DFT (LDA) run on LaZn2 (P6/mmm) finished: density of states within about 0.4 eV of the Fermi level = 0.838 states/eV per atom, highest zone-centre vibration of the computed cell = 178.5 cm⁻¹
DFT-PBEsol run on RuCo2NiAl4 (C2), Mn_Ru defect, 1 out of 4 finished: density of states within about 0.4 eV of the Fermi level = 0.486 states/eV per atom, spin polarisation near the Fermi level = -12.65 %, net spin moment of the cell = 1.996 μB, largest spin moment on one atom = 2.111 μB
DFT-PBEsol run on ordered Ba0.5Sr0.5Co2P4 (P4/mmm), (001) biaxial strain, ε = +2% finished: density of states within about 0.4 eV of the Fermi level = 0.558 states/eV per atom, mean in-plane stress, positive in tension = 4.215 GPa
SOGGA run on PdAgZn2 (Fm-3m), Cu substituting for Pd, 1 in 8 finished: density of states within about 0.4 eV of the Fermi level = 0.297 states/eV per atom